Calculated properties

r2SCAN+rVV10 run on ZnInAlSe4 [I-4], at 300 K finished: κL ∥ a (within one 100 nm grain) = 3.1 W/m-K, b-axis κph within one 100 nm crystallite = 3.1 W/m-K, grain-interior phonon thermal conductivity parallel to c at 100 nm grain size = 3.8 W/m-K
r2SCAN run on ScCrN2 [R-3m], at 300 kelvin finished: κL ∥ a (within one 100 nm grain) = 26 W/m-K, b-axis κph within one 100 nm crystallite = 26 W/m-K, grain-interior phonon thermal conductivity parallel to c at 100 nm grain size = 17 W/m-K
r2SCAN run on BiScO3 [C2/c], at 600 K finished: κL ∥ a (within one 100 nm grain) = 1.4 W/m-K, b-axis κph within one 100 nm crystallite = 1.3 W/m-K, grain-interior phonon thermal conductivity parallel to c at 100 nm grain size = 1.4 W/m-K
r2SCAN run on CaRh2O4 [Pnma], at 300 kelvin finished: κL ∥ a (within one 100 nm grain) = 4.8 W/m-K, b-axis κph within one 100 nm crystallite = 18 W/m-K, grain-interior phonon thermal conductivity parallel to c at 100 nm grain size = 6.2 W/m-K
r2SCAN run on ZnMnS2 [P3m1], at 300 K finished: κL ∥ a (within one 100 nm grain) = 8.1 W/m-K, b-axis κph within one 100 nm crystallite = 8.1 W/m-K, grain-interior phonon thermal conductivity parallel to c at 100 nm grain size = 7.1 W/m-K
r2SCAN run on MgTe6O13 [R-3], at 600 K finished: κL ∥ a (within one 100 nm grain) = 1.1 W/m-K, b-axis κph within one 100 nm crystallite = 1.1 W/m-K, grain-interior phonon thermal conductivity parallel to c at 100 nm grain size = 0.91 W/m-K
r2SCAN+rVV10 run on Na6MnSe4 [P63mc], at 300 kelvin finished: κL ∥ a (within one 100 nm grain) = 0.80 W/m-K, b-axis κph within one 100 nm crystallite = 0.80 W/m-K, grain-interior phonon thermal conductivity parallel to c at 100 nm grain size = 0.87 W/m-K
r2SCAN run on Cs2CaH4 [I4/mmm], at 300 kelvin finished: κL ∥ a (within one 100 nm grain) = 3.1 W/m-K, b-axis κph within one 100 nm crystallite = 3.1 W/m-K, grain-interior phonon thermal conductivity parallel to c at 100 nm grain size = 1.1 W/m-K
r2SCAN+U run on Zn2Ni3O8 [P63mc], at 600 kelvin finished: κL ∥ a (within one 100 nm grain) = 5.8 W/m-K, b-axis κph within one 100 nm crystallite = 5.8 W/m-K, grain-interior phonon thermal conductivity parallel to c at 100 nm grain size = 2.9 W/m-K
r2SCAN run on AgMgP2O7 [C2], at 300 kelvin finished: κL ∥ a (within one 100 nm grain) = 2.0 W/m-K, b-axis κph within one 100 nm crystallite = 2.4 W/m-K, grain-interior phonon thermal conductivity parallel to c at 100 nm grain size = 2.7 W/m-K
r2SCAN+rVV10 run on MnInGaS4 [R3m], at 300 kelvin (remark: metallic, and in good metals electrons carry most of the heat; the lattice part leaves out scattering by electrons, so may be too high) finished: κL ∥ a (within one 100 nm grain) = 4.3 W/m-K, b-axis κph within one 100 nm crystallite = 4.3 W/m-K, grain-interior phonon thermal conductivity parallel to c at 100 nm grain size = 0.73 W/m-K
r2SCAN run on SrPd(PO4)2 [C2/c], at 300 kelvin finished: κL ∥ a (within one 100 nm grain) = 1.7 W/m-K, b-axis κph within one 100 nm crystallite = 3.5 W/m-K, grain-interior phonon thermal conductivity parallel to c at 100 nm grain size = 2.1 W/m-K
r2SCAN run on YHfSbO6 [P-31c], at 300 kelvin finished: κL ∥ a (within one 100 nm grain) = 5.3 W/m-K, b-axis κph within one 100 nm crystallite = 5.3 W/m-K, grain-interior phonon thermal conductivity parallel to c at 100 nm grain size = 4.3 W/m-K
r2SCAN+rVV10 run on BaY2Te4 [Cmcm], at 300 K finished: κL ∥ a (within one 100 nm grain) = 1.5 W/m-K, b-axis κph within one 100 nm crystallite = 0.82 W/m-K, grain-interior phonon thermal conductivity parallel to c at 100 nm grain size = 0.76 W/m-K
r2SCAN+U run on BaNi2V2O8 [R-3], at 600 K finished: κL ∥ a (within one 100 nm grain) = 2.1 W/m-K, b-axis κph within one 100 nm crystallite = 2.1 W/m-K, grain-interior phonon thermal conductivity parallel to c at 100 nm grain size = 1.1 W/m-K
r2SCAN run on Li3SrMnN3 [R-3], at 600 kelvin finished: κL ∥ a (within one 100 nm grain) = 2.1 W/m-K, b-axis κph within one 100 nm crystallite = 2.1 W/m-K, grain-interior phonon thermal conductivity parallel to c at 100 nm grain size = 1.6 W/m-K